Calculated properties

* Mn3Pb (space group P63/mmc): MACE-MPA-0 (machine-learned potential) lowest q = 0 optical phonon frequency ν_opt (minus sign if imaginary) 64.68 cm^-1